- bixbyite Y2O3, V_Y, at (0, 0, 0) on Wyckoff site 8a, growth optimized to form this defect: r²SCAN with HSE06 band edges defect formation energy ΔH_D,q (q = +1, E_F = E_V) 5.77 eV, defect formation energy ΔH_D,q (q = 0, E_F = E_V) 6.84 eV, defect formation energy ΔH_D,q (q = -2, E_F = E_V) 9.16 eV, defect formation energy ΔH_D,q (q = -3, E_F = E_V) 11.15 eV
- bixbyite In2O3, Co_In, at (0, 0, 0) on Wyckoff site 8a, growth optimized to form this defect: r²SCAN with HSE06 band edges (remark: further charges may be stable) defect formation energy ΔH_D,q (q = +2, E_F = E_V) -0.91 eV, defect formation energy ΔH_D,q (q = +1, E_F = E_V) -0.51 eV, defect formation energy ΔH_D,q (q = 0, E_F = E_V) 0.97 eV, defect formation energy ΔH_D,q (q = -1, E_F = E_V) 3.64 eV